Simulation summary

## Li2Nb4O11 [C2/c], holes
r²SCAN+SOC results
Seebeck coefficient α for a doping density of 1e+18/cm³ at 900 K: 817 uV/K
Seebeck coefficient α for a doping density of 1e+19/cm³ at 900 K: 619 uV/K
Seebeck coefficient α for a doping density of 1e+20/cm³ at 900 K: 421 uV/K
Seebeck coefficient α for a doping density of 1e+21/cm³ at 900 K: 228 uV/K

## La3InO6 [No. 36], holes
r²SCAN+SOC results
Seebeck coefficient α for a doping density of 1e+18/cm³ at 900 K: 827 uV/K
Seebeck coefficient α for a doping density of 1e+19/cm³ at 900 K: 628 uV/K
Seebeck coefficient α for a doping density of 1e+20/cm³ at 900 K: 430 uV/K
Seebeck coefficient α for a doping density of 1e+21/cm³ at 900 K: 234 uV/K

## ZnSnF4 [No. 2], electrons
HSE06+SOC results
Seebeck coefficient α for a doping density of 1e+18/cm³ at 900 K: -611 uV/K
Seebeck coefficient α for a doping density of 1e+19/cm³ at 900 K: -414 uV/K
Seebeck coefficient α for a doping density of 1e+20/cm³ at 900 K: -227 uV/K
Seebeck coefficient α for a doping density of 1e+21/cm³ at 900 K: -113 uV/K

## rubidium aluminate (RbAlO2) [No. 227], holes
r²SCAN+SOC results
Seebeck coefficient α for a doping density of 1e+18/cm³ at 900 K: 844 uV/K
Seebeck coefficient α for a doping density of 1e+19/cm³ at 900 K: 645 uV/K
Seebeck coefficient α for a doping density of 1e+20/cm³ at 900 K: 447 uV/K
Seebeck coefficient α for a doping density of 1e+21/cm³ at 900 K: 248 uV/K

## thulium oxysulfide (Tm2O2S) [No. 164], holes
r²SCAN+SOC results
Seebeck coefficient α for a doping density of 1e+18/cm³ at 900 K: 724 uV/K
Seebeck coefficient α for a doping density of 1e+19/cm³ at 900 K: 526 uV/K
Seebeck coefficient α for a doping density of 1e+20/cm³ at 900 K: 330 uV/K
Seebeck coefficient α for a doping density of 1e+21/cm³ at 900 K: 144 uV/K

## costibite (cobalt sulfoantimonide), electrons
HSE06+SOC results
Seebeck coefficient α for a doping density of 1e+18/cm³ at 900 K: 63 uV/K
Seebeck coefficient α for a doping density of 1e+19/cm³ at 900 K: -341 uV/K
Seebeck coefficient α for a doping density of 1e+20/cm³ at 900 K: -355 uV/K
Seebeck coefficient α for a doping density of 1e+21/cm³ at 900 K: -198 uV/K

## titanium(IV) oxide-II [No. 60], electrons
r²SCAN+SOC results
Seebeck coefficient α for a doping density of 1e+18/cm³ at 900 K: -915 uV/K
Seebeck coefficient α for a doping density of 1e+19/cm³ at 900 K: -716 uV/K
Seebeck coefficient α for a doping density of 1e+20/cm³ at 900 K: -518 uV/K
Seebeck coefficient α for a doping density of 1e+21/cm³ at 900 K: -321 uV/K

## CuBe2GaSe4 [No. 121], electrons
HSE06+SOC results
Seebeck coefficient α for a doping density of 1e+18/cm³ at 900 K: -653 uV/K
Seebeck coefficient α for a doping density of 1e+19/cm³ at 900 K: -456 uV/K
Seebeck coefficient α for a doping density of 1e+20/cm³ at 900 K: -271 uV/K
Seebeck coefficient α for a doping density of 1e+21/cm³ at 900 K: -126 uV/K

## In2P2O7 [No. 14], electrons
HSE06+SOC results
Seebeck coefficient α for a doping density of 1e+18/cm³ at 900 K: -697 uV/K
Seebeck coefficient α for a doping density of 1e+19/cm³ at 900 K: -499 uV/K
Seebeck coefficient α for a doping density of 1e+20/cm³ at 900 K: -302 uV/K
Seebeck coefficient α for a doping density of 1e+21/cm³ at 900 K: -115 uV/K

## BaMg2Sn2 [No. 129], electrons
r²SCAN+SOC results
remark: The undoped crystal's own electrons and holes change the coefficient by 10 μV/K or more up to 10²⁰ per cm³ at 300 K, up to 10²⁰ at 600 K and up to 10²¹ at 900 K, and the second set's often at heavier doping and lower temperature too. Those values, of which some even have their sign reversed, hang on the overlap, and on giving electrons and holes the same relaxation time. r2SCAN can close a real gap. HSE06 gives these bands no gap
Seebeck coefficient α for a doping density of 1e+18/cm³ at 900 K: -1 uV/K
Seebeck coefficient α for a doping density of 1e+19/cm³ at 900 K: -1 uV/K
Seebeck coefficient α for a doping density of 1e+21/cm³ at 900 K: 2 uV/K

## BiSbTe2S [R3m], electrons
r²SCAN+SOC results
remark: The undoped crystal's own electrons and holes change the coefficient by 10 μV/K or more up to 10¹⁸ per cm³ at 300 K, up to 10¹⁹ at 600 K and up to 10¹⁹ at 900 K, and the second set's often at heavier doping and lower temperature too. Those values hang on the gap, and on giving electrons and holes the same relaxation time. r2SCAN usually makes a gap too narrow. HSE06 gives these bands a gap of 0.05 eV
Seebeck coefficient α for a doping density of 1e+19/cm³ at 900 K: -94 uV/K
Seebeck coefficient α for a doping density of 1e+20/cm³ at 900 K: -128 uV/K

## indium oxide chloride (InOCl) [No. 59], holes
r²SCAN+SOC results
Seebeck coefficient α for a doping density of 1e+18/cm³ at 900 K: 825 uV/K
Seebeck coefficient α for a doping density of 1e+19/cm³ at 900 K: 627 uV/K
Seebeck coefficient α for a doping density of 1e+20/cm³ at 900 K: 428 uV/K
Seebeck coefficient α for a doping density of 1e+21/cm³ at 900 K: 229 uV/K

## hafnium titanate (HfTiO4) [No. 65], electrons
HSE06+SOC results
Seebeck coefficient α for a doping density of 1e+18/cm³ at 900 K: -797 uV/K
Seebeck coefficient α for a doping density of 1e+19/cm³ at 900 K: -598 uV/K
Seebeck coefficient α for a doping density of 1e+20/cm³ at 900 K: -402 uV/K
Seebeck coefficient α for a doping density of 1e+21/cm³ at 900 K: -213 uV/K

## Cu2ZrSeS2 [No. 12], electrons
HSE06+SOC results
Seebeck coefficient α for a doping density of 1e+18/cm³ at 900 K: -629 uV/K
Seebeck coefficient α for a doping density of 1e+19/cm³ at 900 K: -435 uV/K
Seebeck coefficient α for a doping density of 1e+20/cm³ at 900 K: -242 uV/K
Seebeck coefficient α for a doping density of 1e+21/cm³ at 900 K: -65 uV/K

## Sr2SiS4 [No. 11], holes
r²SCAN+SOC results
Seebeck coefficient α for a doping density of 1e+18/cm³ at 900 K: 743 uV/K
Seebeck coefficient α for a doping density of 1e+19/cm³ at 900 K: 545 uV/K
Seebeck coefficient α for a doping density of 1e+20/cm³ at 900 K: 348 uV/K
Seebeck coefficient α for a doping density of 1e+21/cm³ at 900 K: 164 uV/K

## lanthanum calcium borate (CaLa2B10O19) [No. 5], electrons
r²SCAN+SOC results
remark: The electrons are so heavy that they may hop rather than move in bands, which the calculation assumes
Seebeck coefficient α for a doping density of 1e+18/cm³ at 900 K: -922 uV/K
Seebeck coefficient α for a doping density of 1e+19/cm³ at 900 K: -724 uV/K
Seebeck coefficient α for a doping density of 1e+20/cm³ at 900 K: -525 uV/K
Seebeck coefficient α for a doping density of 1e+21/cm³ at 900 K: -326 uV/K